According to DFT (r2SCAN), Li$_2$La$_3$AlTa$_2$O$_{12}$ in I4$_1$/acd has an electron self-trapping energy of 0.85 eV, a depth of the self-trapped electron's level of 1.95 eV and a depth of the level of an electron self-trapped on Ta of 1.95 eV.
At the DFT (r2SCAN) level, SrCaTi$_2$O$_6$ in Cmcm (remark: no self-trapped carrier was found) shows an electron self-trapping energy of 0.00 eV and a self-trapping energy of an electron on a metal or metalloid of 0.00 eV.